Calculated properties

Crystal & Symmetry & Functional & Result \\
\hline
Al2B4SbAs5 & Cm & GGA-PBEsol & unit cell volume (24 atoms) 410.2 Å³; volume per atom 17.09 Å³ \\
Y3NbO7 & Cmcm & GGA-PBEsol & unit cell volume 568.5 Å³; number of formula units Z 4; volume per atom 12.92 Å³ \\